Calculated properties

Ir$_{15}$La$_{16}$O$_{48}$Tb (P$\bar{1}$, no. 2) by r2SCANh => density 9.79 g/cm^3, energy relative to competing phases 45 meV/atom